1. TiVC (I41md): LDA (remark: doubtful: it includes the strain energy of another functional's geometry) formation energy -0.57 eV atom⁻¹